DFT results

| formula | space group | theory | result |
|---|---|---|---|
| Ru2TaZr | P4/mmm | PBEsol+DMFT | electronic heat capacity coefficient γ 8.160 mJ/(mol K²) |
| Ga3PdRhSc3Ge | P-6 | r2SCAN | energy above hull 14 meV/atom; cohesive energy 4.66 eV/atom; states at Fermi level 0.44 per eV per atom; unenhanced Sommerfeld coefficient 9.36 mJ/(mol K²); density 6.67 g/cm³ |
| Hf4CoC2 | Cmcm | r2SCAN | energy above hull 79 meV/atom; cohesive energy 7.19 eV/atom; states at Fermi level 0.35 per eV per atom; unenhanced Sommerfeld coefficient 5.74 mJ/(mol K²); density 12.59 g/cm³; formation energy with spin-orbit coupling -0.709 eV/atom |
| SnInY2 | P21/m | r2SCAN | energy above hull 19 meV/atom; cohesive energy 4.24 eV/atom; states at Fermi level 0.68 per eV per atom; unenhanced Sommerfeld coefficient 6.40 mJ/(mol K²); density 6.12 g/cm³; formation energy with spin-orbit coupling -0.767 eV/atom |